{"formula": "SrAuGe", "sg": "P63/mmc", "xc": "DFT-r2SCAN", "unscreened plasma energy of free electrons [eV]": 4.53, "least unscreened plasma energy over polarisations [eV]": 2.13, "lowest plasmon [eV]": 3.18, "width of clear window above plasmon [eV]": 0.00, "plasmonic quality −ε1/ε2 at 633 nm": 0.46, "sunlight absorbed by an opaque piece [%]": 48}